Simulation summary

tetragonal Ga5NiY (No. 123) by DFT-r2SCAN -> unit cell volume (7 atoms) 120.2 Å³
tetragonal BeGeN2 (No. 122) by rMS-RPBEl -> cell volume V 149.5 Å³, number of atoms in the cell 16
tetragonal Cd4SSe2Te (No. 121) by WC -> unit-cell volume 465.6 Å³, number of atoms in the cell 16, volume per atom 29.10 Å³
tetragonal MgTi (No. 129) by EAM (force field) (remark: doubtful: it relaxed to a cell whose proportions differ from the given one's by over 8%) -> unit-cell volume 80.47 Å³, number of formula units Z 2